{"formula": "PbSi5Ge6", "sg": "P3m1, trigonal", "xc": "MS2", "remark": "doubtful", "density of states within about 0.4 eV of the Fermi energy [states/eV per atom]": 0.112}
{"formula": "WSSe", "case": "sheet, two layers, parallel, S over a hollow", "xc": "PET-OMat-S+D3(BJ) (machine-learned potential)", "bilayer binding energy [J/m²]": 0.532}
{"formula": "hexagonal zinc indium sulfide", "sg": "P6_3mc, hexagonal", "case": "Fe incorporated on the Zn sublattice (Fe_Zn), 1 in every 6 substituted", "xc": "PBE+D3(BJ)", "remark": "doubtful: the moment doesn't fit the electron count, so bands are partly filled on this k-mesh", "total spin moment per cell [μ_B]": 4.125, "max. atomic spin moment ms [μ_B]": 3.208}
{"formula": "low cristobalite (silica)", "case": "3 GPa", "xc": "PET-OMAD-S (machine-learned potential)", "compression modulus [GPa]": 28, "expt.": "SiO2 (α-cristobalite, P41212) at ambient pressure: bulk modulus = 16.4 GPa (298 K, adiabatic, Voigt-Reuss-Hill average)"}
{"formula": "PtAu7In2", "sg": "Cmmm, orthorhombic", "xc": "r2SCAN meta-GGA", "magnetic moment per atom [μ_B/atom]": 0.0}
{"formula": "Hf2VN3", "sg": "P-3m1", "xc": "DFT (PBEsol)", "remark": "doubtful", "basal-plane ρλ [10⁻¹⁶ Ω m²]": 7.687, "ρ0λ along c [10⁻¹⁶ Ω m²]": 10.14, "ν (Hill average)": 0.254, "polycrystalline longitudinal sound velocity [km s⁻¹]": 6.554, "polycrystalline shear wave velocity [km s⁻¹]": 3.765, "Debye temperature from elastic constants [K]": 569.2}
{"formula": "MnVAsP", "sg": "P3m1, trigonal", "xc": "SevenNet-l3i5 (machine-learned potential)", "Voigt–Reuss–Hill shear modulus [GPa]": 53.27, "isotropic Young's modulus in the Voigt–Reuss–Hill (VRH) scheme [GPa]": 143.4, "C11 [GPa]": 181.8, "C12 [GPa]": 112.7, "C13 [GPa]": 160.8, "C33 [GPa]": 264.1}
{"formula": "NaLi2Sb", "sg": "Fm-3m, cubic", "xc": "r2SCAN+rVV10", "calculated density [g/cm^3]": 3.38, "formation energy ΔEcp relative to the most competing phases [meV/atom]": -15, "E_coh [eV atom⁻¹]": 2.49}
{"formula": "InBO2", "sg": "P2_1, monoclinic", "xc": "r2SCAN+rVV10", "mean atomic volume [Å3/atom]": 16}
{"formula": "CsAu2", "sg": "P6/mmm, hexagonal", "xc": "PBE+D3", "calculated bandgap [eV]": 0.0}
{"formula": "Al8Te2Se3S3", "sg": "P3m1", "xc": "PET-OMat-S+D3(BJ) (machine-learned potential)", "Voigt–Reuss–Hill shear modulus [GPa]": 19.41, "isotropic Young's modulus in the Voigt–Reuss–Hill (VRH) scheme [GPa]": 48.19, "C11 [GPa]": 91.12, "C12 [GPa]": 21.67, "C13 [GPa]": 9.97, "C33 [GPa]": 39.81}
{"formula": "ordered Ba0.25Sr0.25Ca0.5Te", "sg": "P4/nmm, tetragonal", "xc": "r2SCAN meta-GGA", "mean atomic volume [Å3/atom]": 37}